DFT results

| compound | space group | functional | bulk layer spacing d [angstrom] | closest atomic contact between neighboring layers [angstrom] |
|---|---|---|---|---|
| orthorhombic Re2O5(SO4)2 | Pba2 | r2SCAN+rVV10 | 5.87 | 2.65 |